{"compound": "A15 Ta3Sn", "method": "anisotropic Eliashberg theory in PBEsol, with spin-orbit coupling", "Tc within anisotropic Migdal-Eliashberg theory (SOC included) [K]": 19.4}